formula; symmetry; theory; result
Ni8PtGe2; Immm; r2SCAN; Pt local moment 0.08 μ_B
Fr3CeF6; #12; r²SCAN+U; Ce local moment 0.93 μ_B
MnZr3S6; Cmc21; r2SCAN; Mn local moment 3.88 μ_B
Ta6MoFe5; #65; r2SCAN; Mo local moment -0.07 μ_B